DFT-r2SCAN run on Cu2ZnSi in R-3m, no. 166 finished: K_0 = 133 GPa